Formula & Space group & Functional & Result \\
\hline
Ti$_3$Si$_2$ & No. 127 & r2SCAN meta-GGA & cell volume V (10 atoms) 151.4 Å³ \\
HfSi$_2$N$_4$ & No. 11 & PET-MAD-S 1.6+D3(BJ) (machine-learned potential) & volume of the conventional unit cell 170.2 Å³; number of formula units Z 2 \\